Computed values

## In2AlPSb2 (space group Cm)
DFT (PBEsol) results
cell volume V (Z = 2): 349.9 Å³

## tetragonal CsAlF4 (space group #119)
SevenNet-l3i5 (machine-learned potential) results
cell volume V (12 atoms): 250.6 Å³

## orthorhombic Pb2TiNbO6 (space group #25)
DFT (PBEsol) results
cell volume V: 126.8 Å³
number of formula units Z: 1

## orthorhombic Co2Rh3Pt3 (space group #47)
r2SCAN meta-GGA results
cell volume V (Z = 1): 111.0 Å³
volume per atom: 13.88 Å³

## cubic RhTi3 (space group #221)
r2SCAN meta-GGA results
cell volume V (4 atoms): 63.75 Å³

## tetragonal YMnPtP2 (space group #119)
DFT (PBEsol) results
cell volume V: 148.7 Å³
number of atoms in the cell: 10

## tetragonal LaPtAl3 (space group #107)
DFT (PBEsol) results
cell volume V: 200.4 Å³
number of atoms in the cell: 10
volume per atom: 20.04 Å³

## orthorhombic Ta5VPtSb (space group #25)
r2SCAN meta-GGA results
cell volume V (Z = 1): 138.9 Å³

## monoclinic Sn2Ge6S3Se5 (space group #6)
rev-vdW-DF2 results
cell volume V: 378.8 Å³
number of formula units Z: 1

## orthorhombic Ta4Si3Ge (space group #65)
PET-OMAD-S (machine-learned potential) results
cell volume V: 250.7 Å³
number of formula units Z: 2

## SrCa3Rh (space group P-1)
r2SCAN meta-GGA results
cell volume V: 360.0 Å³
number of formula units Z: 2

## Au4SnSiBi4 (space group Pm)
r2SCAN meta-GGA results
cell volume V (10 atoms): 262.8 Å³

## monoclinic InSbTeSSe (space group #6)
SCAN+rVV10 results
cell volume V (10 atoms): 306.2 Å³
volume per atom: 30.62 Å³

## cubic WFe2Al (space group #225)
DFT (PBEsol) results
remark: not the ground state
cell volume V: 194.5 Å³
number of formula units Z: 4

## tetragonal LaPdGa3 (space group #107)
HSE06 hybrid DFT results
cell volume V (10 atoms): 201.2 Å³

## double perovskite Ba2CuOsO6
SevenNet-l3i5 (machine-learned potential) results
remark: doubtful
cell volume V: 282.9 Å³
number of formula units Z: 2
volume per atom: 14.15 Å³